First-principles data

DFT-HSE06 predicts that InZr3F15 (R-3c) has a theoretical least direct gap of 7.95 eV and a theoretical band gap with spin-orbit coupling of 7.95 eV.
HSE06 with spin-orbit coupling where it matters, over all directions predicts that In2GeSe (I-42d) has a mean electron mass of 0.04 electron masses.
DFT-r2SCAN gives Ru2MgAs2 (I4/mmm) a wavelength (dip in reflectance) of 700 nm and a reflectance (dip in reflectance) of 38 %.
GAM predicts that Zr2MnIr2ZnAl2 (Fmm2) has an energy of formation of -0.42 eV per atom.